Computed values

Task: estimate the r2SCAN+rVV10 and r2SCAN result for C2H6BaN8O4 (C2/c).
Answer: strongest infrared line wavenumber 2556 cm⁻¹, highest infrared intensity among the vibrational modes 8789 km/mol, combined IR intensity of all vibrational modes 20345 km/mol and ωLO,max 3576 cm⁻¹

Task: estimate the r2SCAN+rVV10 result for BaSrMgCl₆ (P3̄1c).
Answer: electric field gradient Vzz at Cl 4.36 ×10²¹ V/m², EFG asymmetry (Cl) 0.91, abs(CQ) for Cl 8.61 MHz and highest nuclear quadrupole resonance frequency of chlorine 4.86 MHz

Task: estimate the r2SCAN+rVV10 result for BaCu2Te2 (Pnma).
Answer: shortest Cu–Te bond length 2.59 Å and shortest Ba–Te bond length 3.39 Å

Q: What does r2SCAN give for bismuth copper oxysulfide (BiCuOS) (P4/nmm)?
A: The rms thermal displacement of S atoms parallel to c at 298 K is 0.099 Å and the √⟨u_⊥c²⟩ of S at 298 K is 0.101 Å.

Task: estimate the HSE06 result for Zn migration by the interstitial mechanism in SiC (F-43m) (3C, charge +2).
Answer: 3D migration energy barrier Em 1.91 eV

Task: estimate the HSE06 result for bromophenylboronic acid (C₆H₆BBrO₂) (P1̄).
Answer: calculated band gap 4.54 eV

Q: What does r2SCAN give for Sr2MgAg4Sn3 (P-4m2)?
A: The unscreened plasma frequency is 4.43 eV, the square root of the mean-square Fermi velocity is 6.58 ×10⁵ m/s, the product of resistivity and mean free path is 17.9 ×10⁻¹⁶ Ω m², the smallest principal plasma frequency is 4.09 eV, the ħω_p (max) is 4.59 eV and the best-axis ρλ is 16.4 ×10⁻¹⁶ Ω m².

Q: What does r2SCAN give for Ca₃Ga₄O₉ (Cmm2)?
A: The pressure coefficient dω/dp of the highest optical phonon is 6.6 cm-1/GPa, the −d ln ω_max/d ln V is 0.87, the lowest mode gamma of vibrations at 50 cm-1 or higher is -0.8 and the K0 is 103 GPa.

Q: What does r2SCAN give for CaAc₂IrO₆ (P2₁/c)?
A: The formation energy relative to the convex hull is 0.0 meV/atom, the cohesive energy (E_coh) is 6.12 eV atom⁻¹, the density is 9.04 g/cc and the SOC-corrected formation energy is -2.803 eV atom⁻¹.

Task: estimate the r2SCAN+rVV10 result for Rb₂TeCl₆(100) (Fm3̄m) on top of CdSe(112̄0) (P6₃mc), coincidence cell 2.
Answer: work of separation W_sep 0.241 J m-2, shortest interatomic distance across the interface 2.71 Å and interfacial dipole -1.24 eV

Q: What does OFR2 give for YMgAl (P6̄2m)?
A: The volume is 22.9 A^3/atom.

Q: What does r2SCAN with HSE06 band edges give for antisite Si on the Mg sublattice in Ba₄MgSi₂N₆ (Fddd) (remark: further charges may be stable)?
A: The number of unpaired spins in charge state +2 is 0.00, the number of unpaired spins in charge state +1 is 1 and the number of unpaired spins in charge state 0 is 0.00.

Q: What does r2SCAN with HSE06 band edges give for a F self-interstitial in barium hexafluorogermanate (BaGeF₆) (R3̄m)?
A: The E(+1/0) - E_VBM is 1.27 eV, the E_CBM - E(+1/0) is 7.29 eV, the E(0/−1) - E_VBM is 3.34 eV and the E_CBM - E(0/−1) is 5.23 eV.

Task: estimate the PET-OMAD-S+D3(BJ) (machine-learned potential) result for Cd₂Ga₂S₅ (P3̄m1).
Answer: Voigt–Reuss–Hill shear modulus 21.93 GPa, polycrystalline Young's modulus (Hill) 57.80 GPa, elastic stiffness coefficient c11 97.12 GPa, elastic stiffness coefficient c12 48.67 GPa, elastic stiffness coefficient c13 29.92 GPa and elastic stiffness coefficient c33 74.35 GPa

Q: What does r2SCAN give for Mg2PtCu3 (R-3m)?
A: The imaginary part of the dielectric constant due to interband transitions at 0.5 eV is 94, the imaginary part of the dielectric constant due to interband transitions at 0.75 eV is 92, the imaginary part of the dielectric constant due to interband transitions at 1 eV is 47, the imaginary part of the dielectric constant due to interband transitions at 1.25 eV is 37, the imaginary part of the dielectric constant due to interband transitions at 1.5 eV is 26 and the imaginary part of the dielectric constant due to interband transitions at 2 eV is 11.

Q: What does r2SCAN with HSE06 band edges give for a Cr₃Al/a-Al₂O₃ gate stack (remark: a learned potential made the glass; doubtful)?
A: The hole injection barrier is 4.39 eV.

Q: What does optB88-vdW give for PbCrO4 (P21/c)?
A: The E_f is -1.89 eV atom⁻¹.
In experiments on it, the formation enthalpy is -930.9 kJ/mol (298.15 K).

Task: estimate the r2SCAN result for ScNi₆Zn₆ (Immm).
Answer: unscreened Drude plasma energy 4.09 eV, minimum principal-axis bare plasma energy ħω_p,min 2.98 eV, lowest plasmon frequency 13.61 eV, −ε′/ε″ (633 nm) 0.62, opaque-surface solar absorptance α_sol 33 % and luminous transmittance T_lum for a 10 nm thin film 29 %

Task: estimate the r2SCAN+rVV10 result for C₄H₄N₆ (Fdd2).
Answer: electron DOS effective mass 8.3 m_e, Nc at 300 K 6e+20 per cm³, spacing of the two lowest CBs 0.00 eV, hole effective mass 6.8 m_e, density-of-states mass md* for holes 10 m_e and valence band effective density of states Nv at 300 K 7.9e+20 per cm³

Task: estimate the r2SCAN result for Sc4NiIr2Zn (R-3m).
Answer: E_f -0.80 eV atom⁻¹

Task: estimate the PET-OMat-S (machine-learned potential) result for HfTa₃Nb₄ (I4/mmm).
Answer: volume 18.7 A^3/atom

Task: estimate the r2SCAN+rVV10 with HSE06 band edges result for C2/c NdNbO4(110) on Fd-3m Si(111), fit 2 (remark: 4f levels left out).
Answer: valence band offset Ev(NdNbO₄) − Ev(Si) -2.60 eV and conduction band offset Ec(NdNbO₄) − Ec(Si) 1.47 eV

Task: estimate the r2SCAN result for SrMg2In9 (P4/mmm).
Answer: unscreened Drude plasma energy 6.55 eV, minimum principal-axis bare plasma energy ħω_p,min 5.70 eV, lowest plasmon frequency 11.28 eV, −ε′/ε″ (633 nm) 2.1, opaque-surface solar absorptance α_sol 14 % and luminous transmittance T_lum for a 10 nm thin film 18 %

Task: estimate the r2SCAN+rVV10 result for PbCeAuTe₃ (P2₁/m).
Answer: E_f -0.86 eV atom⁻¹

Task: estimate the r2SCAN result for perovskite sodium antimonate (Pnma).
Answer: E_f -1.74 eV atom⁻¹

Q: What does perturbation theory (r2SCAN) give for AlSiCN (P3m1)?
A: The AMSET input high-frequency relative permittivity is 5.4.

Task: estimate the r2SCAN result for Ag₆MgS₄ (P4₂/nmc).
Answer: E_f -0.36 eV atom⁻¹

Task: estimate the r2SCAN result for Ni₂RhP (I4̄2m).
Answer: density 8.93 g/cc, energy relative to the most stable decomposition products 105 meV/atom, cohesive energy (E_coh) 4.96 eV atom⁻¹ and electronic density of states at the Fermi level N(EF) 0.60 per eV per atom

Q: What does r2SCAN give for BaGeSi₃O₉(101̄2) surface (P6̄c2)?
A: The E_surf is 1.28 J m-2.

Q: What does r2SCAN give for YB3O6 (P63/mmc)?
A: The weighted surface energy γ̄ (Wulff shape) is 0.58 J m-2, the dominant facet family's share of the equilibrium crystal shape (ECS) area is 74 %, the Wulff shape flatness is 2.3, the equilibrium crystal shape (ECS) elongation is 1, the sphericity of the equilibrium crystal shape is 0.80 and the nanoparticle formation energy (size 5 nm) is -2.791 eV atom⁻¹.

Task: estimate the r2SCAN result for the (001) surface of Ca3Pd2Ag (P4/mmm) (ending in half a plane of Ag over Ca).
Answer: E_surf 0.87 J m-2

Task: estimate the r2SCAN+U result for Np₂PuO₆ (Immm).
Answer: formation energy relative to the convex hull 2 meV/atom and density 11.26 g/cc